First-principles data

1. Ni5Si(010) surface (space group Cmmm, #65), terminated by NiSi over 2 Ni and, on the other side, terminated by 2 Ni over 2 Ni: r2SCAN γ_avg 2.40 J m⁻², mean surface stress (fxx + fyy)/2 (tension positive) 3.1 N/m
2. hexagonal diamond Si (space group P63/mmc), -1% uniaxial strain along [0001]: PBEsol wavenumber of the lowest-lying optical phonon at the Brillouin zone centre (negative if imaginary) 88.57 cm^-1, mean phonon thermal conductivity κph at a temperature of 300 K 102.5 W/m-K, κL perpendicular to c at 300 K 105.6 W/m-K, c-axis phonon thermal conductivity κph at T = 300 K 96.29 W/m-K, average lattice thermal conductivity of the isotopically pure crystal at 300 K 107.4 W/m-K; vs lab value: unstrained Si (Fd-3m): thermal conductivity 145 W/(m K); unstrained Si (diamond, Fd-3m): thermal conductivity 1.5 W/(cm K); unstrained Si (fcc, Fd-3m): thermal conductivity 148 W/(m K) (298 K)
3. KTiPtAuSb2 (space group R3m, #160): r2SCAN E_f -0.6 eV atom⁻¹
4. LaYCN2O2 (space group P3m1, #156), external pressure of 15 GPa: HISS+SOC computed VBM–CBM gap 5.7 eV
5. CmP5 (space group P21/m, #11): r2SCAN splitting between the top valence band and the next same-spin band 0.14 eV
6. Dy4CoCd(100) surface (space group F-43m, #216), spin polarization neglected: r2SCAN surface energy 1.2 J m⁻²
7. C16H12S2 (space group P21, #4): SevenNet-l3i5+D3(BJ) (machine-learned potential) E_f 0.0 eV atom⁻¹
8. EuCo2Al9 (space group P6/mmm, #191): r2SCAN modulus of the cobalt nuclear quadrupole coupling e²Qq/h 27.4 MHz, highest zero-field quadrupole resonance frequency of the Co nuclei 5.86 MHz
9. Bi3AsTe6(10-17) surface (space group R3m, #160): r2SCAN+rVV10 surface energy 0.4 J m⁻²
10. In3AsP2(101) surface (space group Cc, #9), terminated by In3AsP2 over In3AsP2, from the bulk band edges: HSE06 surface electron affinity 4.4 eV
11. Ce6PaO12 (space group R-3, #148): r2SCAN+U E_f -3.9 eV atom⁻¹
12. ordered MgS0.125Se0.875 (space group P3m1, #156), -3% equibiaxial strain in (0001): r2SCAN electron band mass 0.23 m₀